Calculations on BaMgO2 (P4/nmm) with DFT (r2SCAN) yield a distance to the convex hull of 35 meV/atom, a crystal binding energy relative to isolated atoms of 5.19 eV/atom and a density of 5.32 g/cc.

Calculations on Sr2YAlS5 (Cmc21) with DFT (r2SCAN) yield a distance to the convex hull of 20 meV/atom, a crystal binding energy relative to isolated atoms of 5.04 eV/atom and a density of 3.47 g/cc.

With r2SCAN+U, we obtain for V4(P4O13)(PO4)(P2O7) (P-1) a distance to the convex hull of 8 meV/atom and a density of 3.04 g/cc.

Calculations on RbKPtC2 (P3m1) with DFT (r2SCAN) yield a distance to the convex hull of 6 meV/atom, a crystal binding energy relative to isolated atoms of 4.67 eV/atom, a density of 4.55 g/cc and a formation energy with SOC of -0.143 eV/atom.